DFT results

## Li2PaUO6 [R-3, rhombohedral]
r²SCAN results
energy above hull: 22 meV/atom
cohesive energy: 6.48 eV/atom
density: 7.40 g/cm³
formation energy with spin-orbit coupling: -3.306 eV/atom

## FeTaMoO6 [P42nm, tetragonal]
r²SCAN+U results
energy above hull: 51 meV/atom
density: 6.94 g/cm³
formation energy with spin-orbit coupling: -2.359 eV/atom

## Ra2Cu3O4Cl2 [I4/mmm, tetragonal]
r²SCAN+U results
energy above hull: 5 meV/atom
density: 5.64 g/cm³
formation energy with spin-orbit coupling: -1.753 eV/atom

## Cd2TeSe [I-42d]
r²SCAN+rVV10 results
energy above hull: 7 meV/atom
cohesive energy: 2.58 eV/atom
density: 5.71 g/cm³
formation energy with spin-orbit coupling: -0.609 eV/atom